DFT results

MoFeRhNi in I-4m2 was studied in DFT-PBEsol, where its unit cell volume equals 99.90 Å³, its number of formula units Z equals 2 and its volume per atom equals 12.49 Å³.
Within DFT-r2SCAN, DyHf4Ru5 in P4/mmm is found to have a cell volume (Z = 1) of 173.4 Å³.
Cd4CuGaO6 in P2/m was studied in DFT-r2SCAN, where its volume of the conventional unit cell equals 146.5 Å³, its number of formula units Z equals 1 and its volume per atom equals 12.21 Å³.
NbCu in P4/mmm was studied in AM05, where its volume of the unit cell equals 29.17 Å³, its number of formula units Z equals 1 and its volume per atom equals 14.59 Å³.
Within BEEF-vdW, TaVPd10 in C2/m is found to have a volume of the conventional unit cell (24 atoms) of 374.5 Å³.
Within DFT-PBEsol, Hf2ZrNiSi4 in Pmm2 is found to have a conventional cell volume of 127.8 Å³ and a number of formula units Z of 1.
Within rev-vdW-DF2, Nb2AlC MAX phase in P63/mmc is found to have a volume of the unit cell of 116.2 Å³, a number of formula units Z of 2 and a volume per atom of 14.52 Å³.
Within DFT-PBEsol, Ba2TiSnO6 in P4/mmm is found to have a conventional cell volume of 133.3 Å³, a number of atoms in the cell of 10 and a volume per atom of 13.33 Å³.
Within DFT-r2SCAN, Li4CO4 in Cmcm is found to have a cell volume V (Z = 4) of 279.0 Å³.
Zn31SnTe32 in P-43m was studied in r2SCAN+rVV10, where its conventional cell volume equals 1828 Å³ and its number of atoms in the cell equals 64.
Ti2Fe4SnC in P4/mmm was studied in DFT-PBEsol, where its cell volume (Z = 1) equals 91.52 Å³ and its volume per atom equals 11.44 Å³.
Within HSE06+D3, K2HgSnSe4 in I-42m is found to have a unit cell volume of 427.7 Å³ and a number of atoms in the cell of 16.